Computed values

At the DFT (PBEsol) level, tetragonal SrVFeP2 (I-4m2, #119) (remark: without LO-TO splitting) shows a highest-frequency Γ mode without LO–TO splitting of 408 1/cm.

At the GFN1-xTB (tight binding) level, monoclinic GeSi13 (Cm, #8) (at 1 gigapascals) shows a volume per atom of 22 Å³/atom.

At the r2SCAN meta-GGA level, monoclinic Cs3AlO3 (P2_1/c, #14) (evaluated at temperature T = 300 K) shows a phonon thermal conductivity of 0.51 W m⁻¹ K⁻¹, a lattice thermal conductivity without isotope scattering of 0.51 W m⁻¹ K⁻¹, a phonon thermal conductivity for a grain size of 100 nm of 0.48 W m⁻¹ K⁻¹, a thermal diffusivity α (lattice only) of 0.34 mm²/s, a heat capacity at constant volume (Cv) of 1.48 MJ/(m³ K) and an anharmonic phonon line width in % of frequency (heat-capacity-weighted average) of 5.9.

At the r2SCAN+U level, rhombohedral La2MgNiO6 (R-3, #148) shows an in-plane electron effective mass m*ab of 1.5 m₀ and an electron mass parallel to the c-axis of 1.3 m₀.

According to DFT (PBEsol), chalcopyrite AGS (I-42d, #122) (under biaxial strain of -3% in the (001) plane) has a softest optical mode frequency at q = 0 (negative if unstable) of 34.54 1/cm.

At the r2SCAN meta-GGA level, tetragonal Au2HgSiS4 (I-42m, #121) shows a softest optical mode frequency at q = 0 (negative if unstable) of -44.74 1/cm.

At the r2SCAN meta-GGA level, tetragonal Y2HfInN (P4/mmm, #123) shows a net magnetic moment μ of 0.2 μB per atom.

According to HSE06 hybrid DFT, a v_{N} center in triclinic Sr5Mo2N7 (P-1, #2) (on the 2i (0.47, 0.35, 0.42) site) (remark: further charges may be stable) has a transition level ε(1+/0) measured from the VBM of 1.73 eV and a transition level ε(1+/0) measured down from the CBM of 0.36 eV.

According to r2SCAN meta-GGA, Li4Br2IClF4 (Amm2) (remark: doubtful: two programs disagree under PBEsol) has a cell length a of 4.960 Å and a cell length b of 3.916 Å.

According to DFT (PBEsol), rhombohedral ordered In0.6Al0.4As (R3m, #160) (at 3 gigapascals) has a softest optical mode frequency at q = 0 (negative if unstable) of 30.87 1/cm.

According to r2SCAN meta-GGA, an isolated Ti solute atom in fcc aluminum (remark: it replaces Al) has an E_sol relative to the pure solute element of -1.16 eV, a heat of solution ΔH_sol at the solubility limit of 0.60 eV, a solute relaxation volume of 0.7 Å³ per solute atom and a maximum binding energy between the solute and a neighbouring vacancy of -0.31 eV.

At the r2SCAN shifted to the HSE06 gap level, cubic Li4Ge (P2_13, #198) shows an α_dir(589 nm) of 70 per μm and an ideal solar cell efficiency for a 0.5 μm thick absorber with direct absorption only of 9.1 %.

According to HSE06+SOC, the junction between ZnxCd1−xSe (x = 0.3125) and Hg0.4375Zn0.25Mg0.3125Se, pseudomorphic on InP(001) has a conduction band offset ΔEc (positive if lower in Zn0.3125Cd0.6875Se) of -0.266 eV, a valence band offset ΔEv (positive if lower in Hg0.4375Zn0.25Mg0.3125Se) of -0.0312 eV, a calculated band gap Eg of Zn0.3125Cd0.6875Se of 1.56 eV and a calculated band gap Eg of Hg0.4375Zn0.25Mg0.3125Se of 1.26 eV.

According to r2SCAN+rVV10, amorphous germanium-silicon-tellurium (34 at.% Ge, 30 at.% Si and 36 at.% Te) (remark: a learned potential made the glass) has a mass density (ρ) of 4.695 g/cm^3, a Young modulus of 45.575 GPa, an average coordination number of 3.287, an average nearest-neighbor bond length of 2.523 Å and a formation energy of 0.101 eV/atom.

At the r2SCAN meta-GGA level, rhombohedral Sc4Au3In (R-3m, #166) (under biaxial strain of -2% in the (10-10) plane) shows a softest optical mode frequency at q = 0 (negative if unstable) of -26.83 1/cm.

According to PET-OMat-S (machine-learned potential), rhombohedral UCdNAs (R-3m, #166) has a softest optical mode frequency at q = 0 (negative if unstable) of 35.94 1/cm.